Simulation summary

- bixbyite-type aluminum(III) oxide: DFT-HSE06 conventional cell volume 698.9 Å³, number of atoms in the cell 80
- Mg2ZnSnO4 (C2/m): MACE-MPA-0 (machine-learned potential) conventional cell volume (16 atoms) 190.2 Å³
- C7H5NS5 (P-1, no. 2): r2SCAN+D3(BJ) conventional cell volume 492.6 Å³, number of atoms in the cell 36
- Ir2RhZn (Pmm2): PET-OMat-S (machine-learned potential) conventional cell volume 57.05 Å³, number of formula units Z 1
- C6TiW3Zr2 (P4mm, no. 99): PET-OMat-S (machine-learned potential) conventional cell volume 134.5 Å³, number of formula units Z 1, volume per atom 11.21 Å³
- MnIn17Ga18As35Se (Pm): r2SCAN+rVV10 conventional cell volume 1811 Å³, number of atoms in the cell 72
- AgIn8 (I4/mmm, no. 139): DFT-r2SCAN conventional cell volume 448.2 Å³, number of atoms in the cell 18, volume per atom 24.90 Å³
- FeO6SbZn2 (P21/m, no. 11): r2SCAN+U conventional cell volume (20 atoms) 208.2 Å³